Calculated properties

Q: What does DFT-PBEsol give for BaRuO$_{4}$ (I4$_{1}$/amd)?
A: The magnetic moment per formula unit is 0.00 μB.

Q: What does DFT-r2SCAN give for chalcopyrite AgGaSe$_{2}$?
A: The net magnetic moment is 0.00 μB/formula unit.

Task: estimate the DFT-r2SCAN result for Ti$_{4}$N (P2/m).
Answer: total spin moment per formula unit 0.00 μB

Q: What does DFT (LDA) give for NiSnO$_{3}$ (R3c) (remark: not the ground state)?
A: The net magnetic moment is 2.00 μB/formula unit.

Q: What does DFT-r2SCAN give for CrRuGa (P3m1) (remark: another spin order may be lower)?
A: The net magnetic moment is 2.87 μB per formula unit.

Q: What does r2SCAN+U give for NiNb$_{2}$O$_{6}$ (P4$_{2}$/mnm)?
A: The total magnetic moment is 0.00 μB per formula unit.

Q: What does DFT-PBEsol give for FeCo$_{4}$Pt (Amm2) (remark: another spin order may be lower)?
A: The total magnetic moment is 9.48 μB/formula unit.

Q: What does DFT-r2SCAN give for Tl$_{2}$AgAl$_{3}$Si$_{3}$O$_{12}$ (P6$_{3}$)?
A: The total magnetic moment per formula unit is 0.00 μB.

Q: What does PBE0 give for LiAlCl$_{4}$ (P2$_{1}$/c)?
A: The net magnetic moment is 0.00 μB/formula unit.

Q: What does WC give for Co$_{2}$Ni$_{2}$SiGe (P3m1)?
A: The magnetic moment per formula unit is 0.00 μB.

Q: What does DFT-r2SCAN give for K3Mn4O8 (C2/m)?
A: The total magnetic moment is 7.00 μB per formula unit.

Task: estimate the DFT-r2SCAN result for LiTiSi$_{2}$O$_{6}$ (C2/c).
Answer: total magnetic moment 1.0 μB per formula unit